First-principles data

According to r2SCAN, CaTi2Bi2O in P4/mmm has a net moment of 0.0 μB per atom. At the r2SCAN level, the (0001) facet of sodium lutetium sulfide (NaLuS2) in R-3m, no. 166 (terminated by half a plane of Na, with S beneath) shows a tensile surface stress averaged over directions of -0.5 N/m. According to r2SCAN, Pd2SnSe3 in P-3m1, no. 164 has an electrons per atom (filled shells, Pd 4d) of 9.0, a band centre from the Fermi level (filled shells, Pd 4d) of -3.61 eV, an electrons per atom (filled shells, Sn 5s) of 1.7, a band centre from the Fermi level (filled shells, Sn 5s) of -6.81 eV, an electrons per atom (filled shells, Sn 5p) of 2.0 and an electrons per atom (filled shells, Se 4p) of 4.3. At the r2SCAN level, Na4AuPu3S8 in C2/m, no. 12 shows a computed band gap of 0.0 eV. At the r2SCAN with HSE06 band edges level, P at the S position in discandium trisulfide (Sc2S3) in C2/m, no. 12 (8j site at (0.25, 0.34, 0.76), most favorable growth conditions for the defect) shows a formation energy with Fermi level at valence band top (charge +3) of 0.17 eV, a formation energy with Fermi level at valence band top (charge +2) of 0.79 eV, a formation energy with Fermi level at valence band top (charge 0) of 1.73 eV and a formation energy with Fermi level at valence band top (charge -1) of 2.47 eV. According to rSCAN, Hg5Al2 in I4/mmm, no. 139 (at a pressure of 2.5 GPa) has a reflectance at 589 nm of 87.31 %, a refractive index at 589 nm of 1.378, an extinction coefficient at 589 nm of 6.146, a refractive index at 193 nm of 0.290 and an extinction coefficient at 193 nm of 1.458. At the PBEsol+DMFT level, Pt2Ni in C2/m shows a largest lasting moment of a d shell in the paramagnet of 0.376 μB, a largest instantaneous moment of a d shell of 1.054 μB and a mass enhancement of the quasiparticles of 1.550. At the r2SCAN level, BaMg5As4 in P-3m1, no. 164 shows an electron Frohlich coupling of 1.11, an electron polaron binding of 31 meV, an electron polaron mass of 0.57 m_e, a hole Frohlich coupling of 0.962, a hole polaron binding of 26 meV and a hole polaron mass of 0.37 m_e. According to r2SCAN, Na2Te2O7 in Imma has a rms displacement at 298 K (Na, a) of 0.117 Å, a rms displacement at 298 K (Na, b) of 0.131 Å, a rms displacement at 298 K (Na, c) of 0.125 Å, a rms displacement at 298 K (Te, a) of 0.054 Å, a rms displacement at 298 K (Te, b) of 0.055 Å and a rms displacement at 298 K (Te, c) of 0.058 Å. According to r2SCAN+rVV10, γ-PdCl2 in P21/c (at 300 K) has a cubic forces at classical thermal displacements percent of harmonic of 18, a four phonon percent of heat carrying phonons scattering of 18 and a tunnelling percent of conductivity of 1. According to r2SCAN, Mg4In15Sn in P4/mmm, no. 123 has a resistivity times mean free path along worst axis of 13.9 ×10⁻¹⁶ Ω m². At the r2SCAN+rVV10 level, P-3m1 MgAl2C2(0001) on I4/mmm SnF4(001) shows a work of separation of 1.26 J/m², a shortest distance across of 1.69 Å and an interface dipole of -4.02 eV. At the HSE06 + SOC level, Sc2Se2S in C2/m, no. 12 shows a undoped Seebeck coefficient (best conducting, 900 K) of -183 μV/K, a undoped Seebeck coefficient (second, 900 K) of -151 μV/K and a undoped Seebeck coefficient (third, 900 K) of -41 μV/K. At the r2SCAN+U and HSE06 level, ZnMnF6 in R-3, no. 148 shows a static permittivity of 7. At the PBEsol level, GaAl2As3 in P3m1, no. 156 shows a lowest optical phonon at the zone centre (negative if imaginary) of 57.74 cm⁻¹, a mean lattice thermal conductivity at 300 K of 35.28 W/(m K), a lattice thermal conductivity across the c axis at 300 K of 38.42 W/(m K), a lattice thermal conductivity along the c axis at 300 K of 29.02 W/(m K) and a mean lattice thermal conductivity at 300 K with a single isotope of each element of 35.58 W/(m K). According to r2SCAN, Zr5CSb3 in P6_3/mcm, no. 193 has a phonon energy below which half of the resistivity at 77 K lies of 13 meV.